First-principles data

Calculations on Cs₂Gd₂Bi₂S (I4/mmm, #139) with r²SCAN+rVV10 yield an E above hull of 4 meV atom⁻¹, a cohesive energy Ec of 3.85 eV/atom, a density of states at the Fermi level of 0.24 per eV per atom, a bare Sommerfeld coefficient of 3.92 mJ/(mol K²), a density ρ of 6.20 g cm⁻³ and an energy of formation including the spin-orbit interaction of -1.226 eV/atom. With r²SCAN, we obtain for ZrNbCr (Imma, #74) an E above hull of 92 meV atom⁻¹, a cohesive energy Ec of 5.11 eV/atom, a density of states at the Fermi level of 0.90 per eV per atom, a bare Sommerfeld coefficient of 6.36 mJ/(mol K²) and a density ρ of 7.09 g cm⁻³. With r²SCAN, we obtain for Pd6PtZn2 (P42/mnm) an E above hull of 18 meV atom⁻¹, a cohesive energy Ec of 4.01 eV/atom, a density of states at the Fermi level of 0.88 per eV per atom, a bare Sommerfeld coefficient of 18.63 mJ/(mol K²), a density ρ of 12.17 g cm⁻³ and an energy of formation including the spin-orbit interaction of -0.311 eV/atom. Calculations on La₃Zn₈In₃ (Immm, #71) with r²SCAN yield an E above hull of 41 meV atom⁻¹, a cohesive energy Ec of 2.62 eV/atom, a density of states at the Fermi level of 0.43 per eV per atom, a bare Sommerfeld coefficient of 14.1 mJ/(mol K²) and a density ρ of 7.15 g cm⁻³. Calculations on K₂TlNi₃F₁₂ (R-3m, #166) with r²SCAN+U yield an E above hull of 52 meV atom⁻¹, a density of states at the Fermi level of 0.03 per eV per atom, a bare Sommerfeld coefficient of 1.1 mJ/(mol K²), a density ρ of 4.24 g cm⁻³ and an energy of formation including the spin-orbit interaction of -2.320 eV/atom. Calculations on Ba₄SiSeI₂ (P2/m, #10) with r²SCAN+rVV10 yield an E above hull of 11 meV atom⁻¹, a cohesive energy Ec of 4.01 eV/atom, a density of states at the Fermi level of 0.05 per eV per atom, a bare Sommerfeld coefficient of 0.96 mJ/(mol K²), a density ρ of 4.55 g cm⁻³ and an energy of formation including the spin-orbit interaction of -1.592 eV/atom. With r²SCAN, we obtain for La₂Cu₃AuAs₄ (P-4m2, #115) an E above hull of 79 meV atom⁻¹, a cohesive energy Ec of 4.17 eV/atom, a density of states at the Fermi level of 0.15 per eV per atom, a bare Sommerfeld coefficient of 3.5 mJ/(mol K²), a density ρ of 8.32 g cm⁻³ and an energy of formation including the spin-orbit interaction of -0.730 eV/atom. With r²SCAN, we obtain for Ca₂Pd₂Bi (Immm, #71) an E above hull of 48 meV atom⁻¹, a cohesive energy Ec of 3.72 eV/atom, a density of states at the Fermi level of 0.37 per eV per atom, a bare Sommerfeld coefficient of 4.40 mJ/(mol K²), a density ρ of 7.09 g cm⁻³ and an energy of formation including the spin-orbit interaction of -0.769 eV/atom. With r²SCAN, we obtain for BaAuIn (P-6m2, #187) an E above hull of 42 meV atom⁻¹, a cohesive energy Ec of 3.31 eV/atom, a density of states at the Fermi level of 0.61 per eV per atom, a bare Sommerfeld coefficient of 4.29 mJ/(mol K²), a density ρ of 7.96 g cm⁻³ and an energy of formation including the spin-orbit interaction of -0.699 eV/atom. With r²SCAN, we obtain for Ir₂TiAl (I4/mmm, #139) an E above hull of 0.0 meV atom⁻¹, a cohesive energy Ec of 6.71 eV/atom, a density of states at the Fermi level of 0.22 per eV per atom, a bare Sommerfeld coefficient of 2.08 mJ/(mol K²), a density ρ of 13.39 g cm⁻³ and an energy of formation including the spin-orbit interaction of -1.057 eV/atom. Calculations on ScFeSi₂ (Pbam, #55) with r²SCAN yield an E above hull of 39 meV atom⁻¹, a cohesive energy Ec of 5.07 eV/atom, a density of states at the Fermi level of 0.45 per eV per atom, a bare Sommerfeld coefficient of 4.24 mJ/(mol K²) and a density ρ of 4.59 g cm⁻³. When ScFeSi2 (Cmce) is measured, the density is 4.52 g/cm³ (X-ray density, X-ray diffraction). With r²SCAN+rVV10, we obtain for Ba₂AuGa (R3m, #160) an E above hull of 69 meV atom⁻¹, a cohesive energy Ec of 3.38 eV/atom, a density of states at the Fermi level of 0.65 per eV per atom, a bare Sommerfeld coefficient of 6.16 mJ/(mol K²), a density ρ of 5.63 g cm⁻³ and an energy of formation including the spin-orbit interaction of -0.569 eV/atom. With r²SCAN, we obtain for LiPt₂CdH (P4/mmm, #123) an E above hull of 21 meV atom⁻¹, a cohesive energy Ec of 3.73 eV/atom, a density of states at the Fermi level of 0.20 per eV per atom, a bare Sommerfeld coefficient of 2.35 mJ/(mol K²), a density ρ of 13.24 g cm⁻³ and an energy of formation including the spin-orbit interaction of -0.433 eV/atom. With r²SCAN, we obtain for CrNb3Se6 (P6322) an E above hull of 0.0 meV atom⁻¹, a cohesive energy Ec of 4.82 eV/atom, a density of states at the Fermi level of 0.23 per eV per atom, a bare Sommerfeld coefficient of 5.3 mJ/(mol K²) and a density ρ of 6.58 g cm⁻³. Calculations on CoMn₂S₄ (Fd-3m, #227) with r²SCAN yield an E above hull of 4 meV atom⁻¹, a cohesive energy Ec of 4.12 eV/atom, a density of states at the Fermi level of 0.34 per eV per atom, a bare Sommerfeld coefficient of 5.60 mJ/(mol K²) and a density ρ of 4.06 g cm⁻³. Calculations on Sc₃Fe₂Ge₇ (Cmmm, #65) with r²SCAN yield an E above hull of 143 meV atom⁻¹, a cohesive energy Ec of 4.38 eV/atom, a density of states at the Fermi level of 0.50 per eV per atom, a bare Sommerfeld coefficient of 14.2 mJ/(mol K²) and a density ρ of 6.14 g cm⁻³. Calculations on UCo₄B₄ (P4₂/nmc, #137) with r²SCAN yield an E above hull of 18 meV atom⁻¹, a cohesive energy Ec of 5.80 eV/atom, a density of states at the Fermi level of 0.41 per eV per atom, a bare Sommerfeld coefficient of 8.73 mJ/(mol K²), a density ρ of 9.78 g cm⁻³ and an energy of formation including the spin-orbit interaction of -0.354 eV/atom. Measurements on UCo4B4 (P42/nmc) find a density of 9.39 g/cm³ (CeCo4B4 type, X-ray diffraction). With r²SCAN, we obtain for V2RhPd2 (I4/mmm) an E above hull of 24 meV atom⁻¹, a cohesive energy Ec of 4.94 eV/atom, a density of states at the Fermi level of 0.56 per eV per atom, a bare Sommerfeld coefficient of 6.60 mJ/(mol K²) and a density ρ of 9.89 g cm⁻³. With r²SCAN, we obtain for Cu₅Zn₃ (Cmmm, #65) an E above hull of 5 meV atom⁻¹, a cohesive energy Ec of 3.07 eV/atom, a density of states at the Fermi level of 0.27 per eV per atom, a bare Sommerfeld coefficient of 5.04 mJ/(mol K²) and a density ρ of 8.75 g cm⁻³. With r²SCAN+rVV10, we obtain for Ca₄GeBr₅ (C2/m, #12) an E above hull of 54 meV atom⁻¹, a cohesive energy Ec of 3.89 eV/atom, a density of states at the Fermi level of 0.26 per eV per atom, a bare Sommerfeld coefficient of 6.0 mJ/(mol K²) and a density ρ of 3.39 g cm⁻³. Calculations on Nb₁₃Ru₃ (Amm2, #38) with r²SCAN yield an E above hull of 29 meV atom⁻¹, a cohesive energy Ec of 6.57 eV/atom, a density of states at the Fermi level of 0.62 per eV per atom, a bare Sommerfeld coefficient of 23.4 mJ/(mol K²) and a density ρ of 9.18 g cm⁻³. Calculations on La3Rh2In3Ge (P-62m) with r²SCAN yield an E above hull of 107 meV atom⁻¹, a cohesive energy Ec of 4.48 eV/atom, a density of states at the Fermi level of 0.45 per eV per atom, a bare Sommerfeld coefficient of 9.54 mJ/(mol K²) and a density ρ of 7.94 g cm⁻³. With r²SCAN, we obtain for diiron arsenide (Fe2As) (F-43m, #216) an E above hull of 125 meV atom⁻¹, a cohesive energy Ec of 4.02 eV/atom, a density of states at the Fermi level of 0.46 per eV per atom, a bare Sommerfeld coefficient of 3.24 mJ/(mol K²) and a density ρ of 7.23 g cm⁻³. Calculations on FeI₂Cl₂ (Cmmm, #65) with r²SCAN+U+rVV10 yield an E above hull of 140 meV atom⁻¹, a density of states at the Fermi level of 0.18 per eV per atom, a bare Sommerfeld coefficient of 2.05 mJ/(mol K²), a density ρ of 4.21 g cm⁻³ and an energy of formation including the spin-orbit interaction of -0.595 eV/atom.